According to r2SCAN+rVV10 with HSE06 band edges, a substitutional N impurity at the Te site in Ag2Al2Te3S (#5) (2a position (0, 0.7, 0), optimal growth conditions for forming this defect) has a formation energy with Fermi level in mid gap of 2.45 eV.